DFT results

Calculations on NaSbSe2 (R-3m) with HSE12s yield a cell volume (hexagonal axes, Z = 3) of 308.9 Å³.
With DFT-PBEsol, we obtain for Co2NiSi6 (I4/mmm) a cell volume (18 atoms) of 226.6 Å³.
Calculations on Li2Hf2IrPtAlSn (Cc) with DFT-r2SCAN yield a cell volume (Z = 4) of 513.9 Å³.
With r²SCAN+U, we obtain for sodium hexafluoroferrate(III) (Na3FeF6) (Fm-3m) a cell volume (40 atoms) of 536.4 Å³ and a volume per atom of 13.41 Å³.
Calculations on MgLa2Y (P4/mmm) with optB88-vdW yield a cell volume (Z = 1) of 129.5 Å³.
With DFT-r2SCAN, we obtain for Ca5AgAl2 (I4/mcm) a cell volume of 984.0 Å³ and a number of atoms in the cell of 32.
With vdW-DF3-opt2, we obtain for Ag2KS4Sb (I-42m) a cell volume (Z = 2) of 397.0 Å³.
Calculations on As2Fe4Mg (P4_2/mnm) with DFT-r2SCAN yield a cell volume of 207.8 Å³ and a number of formula units Z of 2.